Calculated properties

| Formula | Space group | Theory | Result |
|---|---|---|---|
| Ca3V2O8 | C2/m | PBE+U | unit cell volume 355.7 Å³; number of formula units Z 2 |
| Ge₄SnSiN₈ | R3m | GGA-PBEsol | unit cell volume (hexagonal axes) 428.8 Å³; number of atoms in the cell 42 |